First-principles data

Q: What does MS-PBEl give for trigonal intermetallic Mg2Y2LuIn (P-3m1, trigonal)?
A: The cell volume (6 atoms) is 158.7 Å³.